DFT results

[DFT-r2SCAN] Ca3P2F (space group C2/c): C46 = -12.2 GPa
[DFT-r2SCAN] Zr3AgGa3 (space group C2/m): C46 = 2.8 GPa
[DFT-r2SCAN] c-In2O3: C11 = 253 GPa, C12 = 127 GPa, C44 = 65.2 GPa
[r2SCAN+U] orthorhombic Mg11Mn2O13 (space group Immm, No. 71): C11 = 334 GPa, C12 = 99.4 GPa, C13 = 56.8 GPa, C22 = 293 GPa, C23 = 104 GPa, C33 = 339 GPa
[r2SCAN+U] orthorhombic CoGeNa2O4 (space group Pmn21, No. 31): C11 = 153 GPa, C12 = 58.0 GPa, C13 = 45.3 GPa, C22 = 132 GPa, C23 = 65.0 GPa, C33 = 106 GPa
[DFT-r2SCAN] Sr2ScTaS6 (space group P21/c): C46 = -0.5 GPa
[DFT-r2SCAN] monoclinic BaC2O6Sr (space group C2/c, No. 15): C44 = 20.8 GPa, C55 = 24.7 GPa, C66 = 36.1 GPa, C15 = 6.9 GPa, C25 = -4.1 GPa, C35 = 19.0 GPa
[DFT-r2SCAN] cubic GaNiSn (space group F-43m, No. 216): C11 = 169 GPa, C12 = 79.2 GPa, C44 = 47.4 GPa
[DFT-r2SCAN] tetragonal AuTaZn2 (space group P4/mmm, No. 123): C11 = 257 GPa, C12 = 97.7 GPa, C13 = 128 GPa, C33 = 179 GPa, C44 = 83.3 GPa, C66 = 29.2 GPa
[r2SCAN+rVV10] triclinic C8H20Br2CoO6 (space group P-1, No. 2): C45 = 1.3 GPa, C46 = 0.7 GPa, C56 = -1.8 GPa
[r2SCAN+U] triclinic B2BaFeO6 (space group P-1, No. 2): C44 = 31.3 GPa, C55 = 30.6 GPa, C66 = 68.0 GPa, C14 = -17.2 GPa, C15 = 20.8 GPa, C16 = -12.5 GPa
[r2SCAN+rVV10] monoclinic Te4YZr (space group P2/m, No. 10): C44 = 21.5 GPa, C55 = 7.8 GPa, C66 = 8.0 GPa, C15 = -0.5 GPa, C25 = -3.4 GPa, C35 = 2.5 GPa
[r2SCAN+rVV10] CrSbSe3 (space group Pnma): C44 = 20.9 GPa, C55 = 24.2 GPa, C66 = 41.2 GPa
[DFT-r2SCAN] orthorhombic Co4Y3 (space group Immm, No. 71): C11 = 153 GPa, C12 = 50.6 GPa, C13 = 69.3 GPa, C22 = 133 GPa, C23 = 63.3 GPa, C33 = 117 GPa
[r2SCAN+U] Cs2LiV3F12 (space group R-3): C11 = 99.6 GPa, C12 = 34.9 GPa, C13 = 20.2 GPa, C33 = 73.0 GPa, C44 = 18.1 GPa, C14 = -4.0 GPa
[DFT-r2SCAN] tetragonal InPt6Ta (space group P4/mmm, No. 123): C11 = 347 GPa, C12 = 197 GPa, C13 = 189 GPa, C33 = 331 GPa, C44 = 102 GPa, C66 = 120 GPa